Simulation summary

When ScNi₄Zn₈ in I4/mmm is calculated with DFT (r2SCAN), the atomic volume is 13 Å3/atom.
When Ag₂CuSbO₄ in P2/c is calculated with r2SCAN+rVV10, the atomic volume is 13 Å3/atom.
We ran DFT (r2SCAN) on Sr4PdAu2 in Cm and found that its atomic volume is 33 Å3/atom.
When FeCuAl in P4/nmm is calculated with hybrid DFT (HSE06), the atomic volume is 13 Å3/atom.